Computed values

ordered LiBr₀.₅I₀.₅ in Cm, No. 8, Cl replacing Br (site 1 of 2), site fraction 1/12 by PBEsol -> ΔE_sub -0.37 eV
TiCoSi in P6̄2m, No. 189, Ni replacing Co, site fraction 1/9 by HSE06 -> ΔE_sub -0.53 eV